Calculated properties

HSE06+D3 run on rhombohedral sulfur (R-3) (remark: doubtful: two programs disagree under rev-vdW-DF2) finished: unit cell dimension c = 4.532 Å; vs measured: a = 10.818, c = 4.28 Å (rhombohedral, S6 rings, 298 K, X-ray diffraction)